According to rev-vdW-DF2, rock-salt HfN (space group Fm3̄m) has a unit cell volume of 92.09 Å³, a number of atoms in the cell of 8 and a volume per atom of 11.51 Å³.